crystal & symmetry & functional & conventional cell volume (9 atoms) [Å³] \\
\hline
Ni1 Sc1 Si1 & P-62m & r2SCAN meta-GGA & 131.4 \\